Ta2MnAl3 (No. 166) by r²SCAN -> average Bader charge of Ta 0.31 e, average Bader charge of Mn -3.14 e, average Bader charge of Al 0.84 e